First-principles data

tetragonal Au2RuY3 (P4/mmm)
functional: optB88-vdW
unit cell volume: 131.4 Å³
number of formula units Z: 1